We ran r²SCAN+U on Rb3ZnMn2F9 (P-3m1, trigonal) and found that its effective mass of electrons in the (001) plane is 0.49 m0 and its electron effective mass along c is 0.51 m0.

When C18H10F4 (P-1) is calculated with r²SCAN+rVV10, the m_e* (5° from [100]) is 1.9 m0, the conduction-band effective mass 7° off the ac-plane normal is 4.9 m0 and the effective electron mass at 2° to the ab-plane normal is 46 m0.

When TlInGa2I4 (P2/m, monoclinic) is calculated with r²SCAN+rVV10, the effective electron mass at 5° to the ab-plane normal is 0.28 m0 and the effective electron mass m*_e (⊥ to that direction) is 0.31 m0.

We ran r²SCAN+rVV10 on BaH2I (Amm2, orthorhombic) and found that its electron effective mass along the a axis is 0.43 m0 and its electron effective mass along [010] is 0.44 m0.

When TlCo3O6 (C2/m) is calculated with r²SCAN+U, the electron effective mass at 2° from [10−1] is 0.58 m0, the electron effective mass at 12° from [101] is 1.4 m0 and the electron effective mass along [010] is 2.2 m0.

When CdHfCl6 (P-31c, trigonal) is calculated with r²SCAN+rVV10, the effective mass of electrons in the (001) plane is 2.4 m0.

We ran DFT-r2SCAN on PtScF6 (P-1, triclinic) and found that its electron effective mass at 4° from [101] is 2.2 m0, its electron effective mass at 10° from [10−1] is 3.7 m0 and its conduction-band effective mass 4° off the ac-plane normal is 28 m0.

We ran DFT-r2SCAN on Ag6Mo10O33 (P-1, triclinic) and found that its m_e* (8° from [100]) is 2.4 m0, its electron effective mass at 7° from the b axis is 19 m0 and its effective mass of electrons along the ab-plane normal is 49 m0.